Within r²SCAN, SrTa₂N₄ [No. 10] is found to have a mass density of 8.24 g/cm3, an energy above the convex hull of competing phases of 56 meV atom⁻¹ and a cohesive energy per atom of 6.52 eV atom⁻¹.
Within PBE+D3(BJ), ordered AlP₀.₅As₀.₅ [No. 115] is found to have a harmonic average of the effective mass of holes over crystal directions of 0.292 m₀.
K2Ni2F9 [P1] was studied in r2SCAN+U, where its net magnetic moment μ equals 0.08 Bohr magnetons per atom.
Within GFN1-xTB (tight binding), WS2 [P63/mmc] (+0.8% biaxial strain in the (0001) plane) is found to have a calculated band gap of 1.68 eV. Experiment gives unstrained WS2 (P63/mmc) a band gap of 1.4 eV (bulk, indirect).